First-principles data

W7Te12S14 (space group P3) by DFT (r2SCAN) → unit cell volume 879.1 Å³, number of formula units Z 1, volume per atom 26.64 Å³
Tl2Y2PaS6 (space group C2/m) by r2SCAN+rVV10 → unit cell volume 622.4 Å³, number of formula units Z 2
Sc2TiNbGe2 (space group P-4m2) by DFT-PBEsol → unit cell volume 109.1 Å³, number of atoms in the cell 6
Cu2FeF6 (space group P21212) by r2SCAN+U → unit cell volume (Z = 2) 209.9 Å³
Ga4SeS3 (space group P3m1) by r2SCAN+rVV10 → unit cell volume 178.6 Å³, number of atoms in the cell 8
Ta3Nb4 (space group I4/mmm) by SevenNet-l3i5 (machine-learned potential) → unit cell volume 256.3 Å³, number of atoms in the cell 14
K4IF3 (space group Pm-3m) by DFT-PBE → unit cell volume (Z = 1) 237.7 Å³, volume per atom 29.71 Å³
CdPb2Sn3Te5Se (space group P1) by PET-MAD-S 1.6 (machine-learned potential) → unit cell volume 388.1 Å³, number of formula units Z 1
BiCuSeTe (space group R-3m) by MACE-MPA-0 (machine-learned potential) → unit cell volume (hexagonal axes) 676.3 Å³, number of formula units Z 6
Ga3InN4 (space group Cm) by DFT-PBE → unit cell volume 204.6 Å³, number of formula units Z 2
MgCrMn2B4 (space group Pmmm) by hybrid DFT (HSE06) → unit cell volume (Z = 1) 70.52 Å³, volume per atom 8.815 Å³
TiWSi4 (space group Cmmm) by DFT (r2SCAN) → unit cell volume (Z = 2) 164.2 Å³
CaSc5Al3 (space group P63/mcm) by DFT (r2SCAN) → unit cell volume (Z = 2) 401.6 Å³
SrCdZn2In (space group Imm2) by hybrid DFT (HSE06) → unit cell volume (10 atoms) 242.9 Å³
BaSi2 (space group R-3m) by DFT (LDA) → unit cell volume (hexagonal axes) 452.9 Å³, number of formula units Z 6
TaN (space group P63/mmc) by WC → unit cell volume (4 atoms) 42.01 Å³
CoNi4Ag3 (space group Cmmm) by hybrid DFT (HSE06) (remark: doubtful) → unit cell volume 229.4 Å³, number of atoms in the cell 16
LaTiRh (space group P4/nmm) by DFT (r2SCAN) → unit cell volume 132.9 Å³, number of atoms in the cell 6
In3Al4P3As4 (space group R3m) by DFT (r2SCAN) → unit cell volume (hexagonal axes) 1011 Å³, number of formula units Z 3
MoSSe (space group Cm) by PBE+D3(BJ) → unit cell volume (Z = 6) 331.7 Å³, volume per atom 18.43 Å³
c-BN by DFT-PBE → unit cell volume 47.49 Å³, number of formula units Z 4
In2Al2S5O (space group C2) by DFT (r2SCAN) → unit cell volume (20 atoms) 358.8 Å³
rhombohedral perovskite KNbO3 by DFT-PBE → unit cell volume (hexagonal axes) 201.1 Å³, number of atoms in the cell 15, volume per atom 13.41 Å³
LaY4In5 (space group P4/mmm) by DFT (r2SCAN) → unit cell volume (Z = 1) 273.2 Å³
Mn5RuO8 (space group C2/m) by DFT (r2SCAN) → unit cell volume 311.4 Å³, number of atoms in the cell 28
VCo7 (space group P-6m2) by DFT-PBEsol (remark: doubtful) → unit cell volume (Z = 1) 83.64 Å³
IrCl6F2 (space group P21/c) by r2SCAN+rVV10 → unit cell volume (18 atoms) 388.1 Å³
Al7P2As3N2 (space group R3m) by SevenNet-l3i5 (machine-learned potential) → unit cell volume (hexagonal axes, Z = 3) 782.3 Å³
PbHg2Te3 (space group P-3m1) by SevenNet-l3i5 (machine-learned potential) → unit cell volume (Z = 1) 186.8 Å³
Mo3Fe3Sn2 (space group R-3m) by DFT-PBEsol → unit cell volume (hexagonal axes) 350.6 Å³, number of atoms in the cell 24
Al6TeO12 (space group R-3) by HSEsol → unit cell volume (hexagonal axes) 505.8 Å³, number of formula units Z 3
wurtzite MgTe by PET-OMat-S+D3(BJ) (machine-learned potential) → unit cell volume 132.2 Å³, number of formula units Z 2, volume per atom 33.04 Å³